Simulation summary

orthorhombic Ni$_8$CoSi$_2$ (No. 71), double counting: fixed, bands: pbesol, kelvin: 600
functional: PBEsol+DMFT at 600 K with a fixed double counting
DMFT magnetic-ion character of the band-edge states (lesser of the two edge values, 0 if there is no gap or a broad band defines it): 0.00 %

tetragonal Al$_2$BePo$_4$ (No. 82)
functional: r2SCAN+rVV10
beryllium electric field gradient (V$_{zz}$): 0.00 ×10²¹ V/m²
polonium electric field gradient (V$_{zz}$): -50.9 ×10²¹ V/m²
(V$_{xx}$ − V$_{yy}$)/V$_{zz}$ at the Po site: 0.36

Tl2BiPuS4 (P2/m)
functional: r2SCAN+rVV10
largest sphere-integrated spin magnetisation: 4.72 μ_B

SrCaCu2O4 (Amm2)
functional: DFT (r2SCAN)
shear modulus μ: 41.5 GPa
Young's modulus of elasticity: 110 GPa
Poisson's ratio σ: 0.33
density ρ: 4.94 g/cm³
modulus of hydrostatic compression: 95.5 GPa
universal anisotropy index A^U: 6.0

orthorhombic Tl$_2$H$_2$I$_3$Br (No. 42), -0.5% biaxial strain in the (001) plane
functional: DFT (LDA)
E(ε) − E(0): 0.227 meV per atom
average in-plane stress (tensile positive): -0.190 GPa

YK2BiSeS3 (Pm)
functional: PET-OMAD-S (machine-learned potential)
lowest zone-centre optic mode frequency (negative when imaginary): 51.56 1/cm

wurtzite AlP (No. 186), (11-20) facet, top layer AlP, then AlP, from the bulk band edges
functional: DFT (r2SCAN)
surface electron affinity (EA): 3.52 eV

tetragonal RuCoMo$_2$ (No. 139)
functional: r2SCAN+SOC
magnetocrystalline anisotropy constant: 0.073 MJ/m³
anisotropy energy E$_{ani}$: 0.025 meV per magnetic atom

cubic CsO$_4$I (No. 216)
functional: DFT-PBEsol
incompressibility: 10 GPa

orthorhombic Au$_3$PtBa$_8$ (No. 21)
functional: DFT (r2SCAN)
total DOS at the Fermi energy calculated with SOC: 0.73 per eV per atom

orthorhombic MgCaO$_2$ (No. 59)
functional: DFT (r2SCAN)
mean Ca on-site force constant: 190 N/m
mean Mg on-site force constant: 137 N/m
mean O on-site force constant: 152 N/m

rhombohedral ordered Sr$_{3.5}$Ca$_{0.5}$RhO$_6$ (No. 155)
functional: DFT (r2SCAN)
distance between the nearest rhodium and oxygen atoms: 2.04 Å
distance between the nearest calcium and oxygen atoms: 2.35 Å
distance between the nearest strontium and oxygen atoms: 2.43 Å

BaSr4Ca (P4/mmm)
functional: DFT (r2SCAN)
shear modulus μ: 6.2 GPa
Young's modulus of elasticity: 15.9 GPa
Poisson's ratio σ: 0.28
density ρ: 2.65 g/cm³
modulus of hydrostatic compression: 11.9 GPa
universal anisotropy index A^U: 7.8

monoclinic RuLaCa$_2$O$_6$ (No. 7)
functional: DFT (r2SCAN)
mean Ca on-site force constant: 141 N/m
mean La on-site force constant: 173 N/m
mean Ru on-site force constant: 555 N/m
mean O on-site force constant: 170 N/m

orthorhombic Al$_3$Ga$_2$Y$_3$ (No. 63)
functional: DFT (r2SCAN)
average Bader volume per Y atom: 17.5 Å3
average Bader volume per Ga atom: 28.7 Å3
average Bader volume per Al atom: 20.8 Å3

tetragonal RuNa$_2$F$_6$ (No. 136)
functional: a test of r2SCAN's magnetic order (no splitting calculated)
mean AM spin splitting at the HSE06 level: 0.000 eV

fluorite-type SnO$_2$ (No. 225)
functional: hybrid DFT (HSE06)
calculated VBM–CBM gap: 1.82 eV
experimental value: SnO2 (P42/mnm): band gap 3.6 eV (n-type)

Zr2GeSb (R-3m)
functional: DFT (r2SCAN)
partial DOS of Zr 4d states at E$_F$ per eV and Zr atom: 0.81
partial DOS of Ge 4s states at E$_F$ per eV and Ge atom: 0.009
partial DOS of Ge 4p states at E$_F$ per eV and Ge atom: 0.12
partial DOS of Sb 5s states at E$_F$ per eV and Sb atom: 0.008
partial DOS of Sb 5p states at E$_F$ per eV and Sb atom: 0.18

hexagonal ordered Sr$_{0.5}$Ca$_{0.5}$P (No. 189), P-site As (As$_\text{P}$), site 2e at 0 0 0.19
functional: hybrid DFT (HSE06)
(-1/0) defect level above the top of the valence band: 1.10 eV
(-1/0) defect level below the bottom of the conduction band: 0.03 eV

cubic Ta$_3$NpK$_4$O$_{12}$ (No. 229)
functional: DFT (r2SCAN)
calculated E$_{gap}$ with SO coupling: 0.72 eV

Ni6Pt5Ga (Immm)
functional: DFT (r2SCAN)
calculated VBM–CBM gap: 0.00 eV

triclinic C$_{16}$H$_{11}$Cl$_7$CoN$_3$ (No. 2)
functional: r2SCAN+rVV10
average Bader volume per Co atom: 7.9 Å3
average Bader volume per C atom: 9.8 Å3
average Bader volume per N atom: 10.9 Å3
average Bader volume per H atom: 5.7 Å3
average Bader volume per Cl atom: 29.7 Å3

hexagonal Ga$_3$RuNi$_2$Zr$_3$ (No. 189)
functional: DFT (r2SCAN)
gallium electric field gradient (V$_{zz}$): 4.81 ×10²¹ V/m²
(V$_{xx}$ − V$_{yy}$)/V$_{zz}$ at the Ga site: 0.43
size of the Ga NMR quadrupolar coupling C$_Q$: 19.9 MHz
position of the highest-frequency peak in the gallium NQR spectrum: 10.2 MHz

a-As$_{29}$Te$_{18}$Se$_{53}$ (at.%)
functional: r2SCAN with HSE06's shift
remark: a learned potential made the glass; this method failed a lab check: Tauc gap, between like materials
calculated optical gap E$_{opt}$ from Tauc extrapolation: 1.135 eV